Simulation summary

Q: What does MACE-MPA-0 (machine-learned potential) give for Hf6Nb6Sn3Si (space group R-3)?
A: The cell volume V (hexagonal axes) is 935.5 Å³ and the number of formula units Z is 3.

Task: estimate the PET-MAD-S 1.6 (machine-learned potential) result for tetragonal LaCdZnAl<sub>2</sub> intermetallic (space group No. 119).
Answer: cell volume V 212.9 Å³ and number of atoms in the cell 10

Task: estimate the RPBE result for cubic potassium iodide (KI) (space group No. 225).
Answer: cell volume V (Z = 4) 402.2 Å³

Task: estimate the r2SCAN+rVV10 result for orthorhombic hafnium tin oxide (Hf<sub>2</sub>SnO<sub>6</sub>) (space group No. 60).
Answer: cell volume V 433.8 Å³, number of atoms in the cell 36 and volume per atom 12.05 Å³

Task: estimate the DFT (PBE) result for orthorhombic As2 Ga4 P1 Sb1 (space group No. 38).
Answer: cell volume V 392.7 Å³, number of atoms in the cell 16 and volume per atom 24.54 Å³

Task: estimate the r2SCAN+rVV10 result for TlCuS (space group P4/nmm).
Answer: cell volume V (6 atoms) 122.8 Å³

Task: estimate the DFT (r2SCAN) result for trigonal ytterbium aluminum silicide (YbAl<sub>2</sub>Si<sub>2</sub>) (space group No. 164).
Answer: cell volume V 100.5 Å³ and number of atoms in the cell 5

Task: estimate the DFT-LDA result for orthorhombic LiAuCu intermetallic (space group No. 74).
Answer: cell volume V 181.3 Å³ and number of formula units Z 4